Calculated properties

Formula & Symmetry & System & Functional & Remark & Result \\
\hline
BeSiAsP & Cc & Si vacancy, in the growth that favours it most & r2SCAN with HSE06 band edges & further charges may be stable & defect formation energy of the -4 charge state for E$_{F}$ at the valence band edge 9.96 eV \\
GeLi$_{2}$S$_{4}$Sr & #121 & Sr$_{\mathrm{Li}}$ defect, under the most favorable growth conditions for the defect & r2SCAN with HSE06 band edges & - & defect formation energy of the +1 charge state for E$_{F}$ at the valence band edge -0.41 eV; defect formation energy of the -1 charge state for E$_{F}$ at the valence band edge 5.64 eV \\
orthorhombic dicalcium germanide & - & Ca$_{\mathrm{i}}$ defect, under the most favorable growth conditions for the defect & r2SCAN with HSE06 band edges & further charges may be stable & defect formation energy of the +2 charge state for E$_{F}$ at the valence band edge 1.64 eV; defect formation energy of the +1 charge state for E$_{F}$ at the valence band edge 2.35 eV; defect formation energy of the 0 charge state for E$_{F}$ at the valence band edge 3.09 eV \\
LaY7O12 & C2/c & Y on La's site, in the growth that favours it most & r2SCAN with HSE06 band edges & Its formation energy is below zero at every Fermi level, so either the crystal takes up this defect in bulk, or a competing phase that would limit it isn't listed & defect formation energy of the 0 charge state for E$_{F}$ at the valence band edge -0.21 eV; defect formation energy of the -1 charge state for E$_{F}$ at the valence band edge 4.90 eV; defect formation energy of the -2 charge state for E$_{F}$ at the valence band edge 10.86 eV \\
GaMg$_{2}$N$_{4}$P & #31 & Zn$_{\mathrm{Ga}}$ defect, under the most favorable growth conditions for the defect & r2SCAN with HSE06 band edges & further charges may be stable & defect formation energy of the 0 charge state for E$_{F}$ at the valence band edge 1.91 eV; defect formation energy of the -1 charge state for E$_{F}$ at the valence band edge 2.80 eV \\
CdInPS & #160 & N$_{\mathrm{S}}$ defect, under the most favorable growth conditions for the defect & r2SCAN+rVV10 with HSE06 band edges & - & defect formation energy of the +1 charge state for E$_{F}$ at the valence band edge 3.85 eV; defect formation energy of the 0 charge state for E$_{F}$ at the valence band edge 3.05 eV; defect formation energy of the -1 charge state for E$_{F}$ at the valence band edge 3.11 eV \\
ordered In$_{0.5}$Al$_{0.5}$P & #122 & In$_{\mathrm{Al}}$ defect, under the most favorable growth conditions for the defect & r2SCAN with HSE06 band edges & - & defect formation energy of the 0 charge state for E$_{F}$ at the valence band edge 0.11 eV \\
α-magnesium pyrovanadate & - & F$_{\mathrm{O}}$ defect, Wyckoff position 4e (0.32, 0.63, 0.65), at the chemical potential limit most favorable to the defect & r2SCAN with HSE06 band edges & further charges may be stable & defect formation energy of the +1 charge state for E$_{F}$ at the valence band edge -2.00 eV; defect formation energy of the 0 charge state for E$_{F}$ at the valence band edge 0.74 eV \\
CaCl2-type platinic oxide & - & Ni$_{\mathrm{Pt}}$ defect, assuming phase equilibrium with the bulk decomposition products & r2SCAN with HSE06 band edges & further charges may be stable & defect formation energy of the 0 charge state for E$_{F}$ at the valence band edge 1.02 eV; defect formation energy of the -1 charge state for E$_{F}$ at the valence band edge 2.03 eV; defect formation energy of the -2 charge state for E$_{F}$ at the valence band edge 3.46 eV \\
S$_{7}$Sb$_{2}$Ta$_{2}$ & #44 & Cl$_{\mathrm{S}}$ defect, 4d site at (0, 0.39, 0.58), at the chemical potential limit giving the lowest defect formation energy & r2SCAN+rVV10 with HSE06 band edges & further charges may be stable & defect formation energy of the +1 charge state for E$_{F}$ at the valence band edge 0.64 eV; defect formation energy of the 0 charge state for E$_{F}$ at the valence band edge 1.28 eV \\
boron nitride & #194 & C$_{\mathrm{N}}$ defect, under the most favorable growth conditions for the defect & r2SCAN+rVV10 with HSE06 band edges & further charges may be stable; The perfect crystal gains by a distortion that a defect or a carrier set off in another calculation, so it is probably unstable at 0 K, and these numbers are for the undistorted form & defect formation energy of the 0 charge state for E$_{F}$ at the valence band edge 1.51 eV; defect formation energy of the -1 charge state for E$_{F}$ at the valence band edge 3.93 eV \\
BaCu$_{3}$InS$_{4}$ & #40 & V$_{\mathrm{S}}$ defect, 4b site (0.25, 0.41, 0.73), under growth conditions most favorable to the defect & r2SCAN with HSE06 band edges & further charges may be stable & defect formation energy of the +2 charge state for E$_{F}$ at the valence band edge 2.27 eV; defect formation energy of the +1 charge state for E$_{F}$ at the valence band edge 1.76 eV; defect formation energy of the 0 charge state for E$_{F}$ at the valence band edge 1.56 eV \\
ordered InAs$_{0.5}$P$_{0.5}$ & #115 & V$_{\mathrm{As}}$ defect, under the most favorable growth conditions for the defect & r2SCAN+rVV10 with HSE06 band edges & further charges may be stable & defect formation energy of the +3 charge state for E$_{F}$ at the valence band edge 1.54 eV; defect formation energy of the +2 charge state for E$_{F}$ at the valence band edge 1.57 eV; defect formation energy of the +1 charge state for E$_{F}$ at the valence band edge 1.29 eV; defect formation energy of the 0 charge state for E$_{F}$ at the valence band edge 1.99 eV; defect formation energy of the -1 charge state for E$_{F}$ at the valence band edge 2.53 eV; defect formation energy of the -2 charge state for E$_{F}$ at the valence band edge 4.12 eV \\
GeI$_{6}$K$_{2}$O$_{18}$ & #148 & As$_{\mathrm{Ge}}$ defect, assuming phase equilibrium with the bulk decomposition products & r2SCAN with HSE06 band edges & - & defect formation energy of the +1 charge state for E$_{F}$ at the valence band edge -1.37 eV; defect formation energy of the 0 charge state for E$_{F}$ at the valence band edge 1.98 eV; defect formation energy of the -1 charge state for E$_{F}$ at the valence band edge 4.60 eV \\
ordered Sr$_{0.2}$Ca$_{0.8}$O & #12 & La$_{\mathrm{Sr}}$ defect, under the most favorable growth conditions for the defect & r2SCAN with HSE06 band edges & further charges may be stable & defect formation energy of the +1 charge state for E$_{F}$ at the valence band edge -3.95 eV \\
BNa$_{3}$P$_{2}$ & #14 & Be$_{\mathrm{B}}$ defect, under the most favorable growth conditions for the defect & r2SCAN with HSE06 band edges & further charges may be stable & defect formation energy of the 0 charge state for E$_{F}$ at the valence band edge 1.21 eV; defect formation energy of the -1 charge state for E$_{F}$ at the valence band edge 1.94 eV \\